First-principles data

compound, space group, theory, result
Sn2TaNbTe4, P-6m2, r2SCAN+rVV10, average imaginary part of the interband relative permittivity (800–2500 nm) 17
CsKV2Cl8, R-3, HSE06 hybrid DFT, computed band-gap energy 3.60 eV
NaTl2CrBr6, P21/c, r2SCAN+U+rVV10, convex hull distance ΔE_hull 20 meV atom⁻¹; ρ 5.50 g/cc; DFT+SOC formation energy -1.090 eV per atom
tetragonal Pd4Ag4Au5 intermetallic, "I4/m, No. 87", r2SCAN meta-GGA, ρ × λ (worst axis) 16.0 ×10⁻¹⁶ Ω m²
triclinic CrTi(PO4)2, "P1, No. 1", HSE06 hybrid DFT, computed band-gap energy 1.63 eV
hexagonal Ba2Mg6Sn3 intermetallic, "P-62m, No. 189", r2SCAN meta-GGA, lowest formation energy of an AB + BA antisite defect pair 0.82 eV
Ta2Cr3Si, P63/mmc, r2SCAN meta-GGA, formation energy from the elements -0.28 eV per atom
cubic PdHg intermetallic, "P2_13, No. 198", DFT (PBEsol), DOS near EF (about ±0.2 eV) 0.419 states/eV per atom
tetragonal Ti2Ni2GaSb (titanium nickel gallium antimonide), "I-42d, No. 122", r2SCAN meta-GGA, rms displacement of Sb along c at 298 K 0.063 Å; √⟨u_⊥c²⟩ of Sb at 298 K 0.061 Å
hexagonal TbNi4B (terbium nickel boride), "P6/mmm, No. 191", r2SCAN meta-GGA, bulk modulus 175 GPa
monoclinic CsPCl4, "C2/m, No. 12", HSE06 hybrid DFT, computed band-gap energy 4.46 eV
orthorhombic Gd2USe5 (gadolinium uranium selenide), "Pnma, No. 62", r2SCAN meta-GGA, convex hull distance ΔE_hull 8 meV atom⁻¹; cohesive energy 5.18 eV per atom; ρ 7.84 g/cc; DFT+SOC formation energy -1.913 eV per atom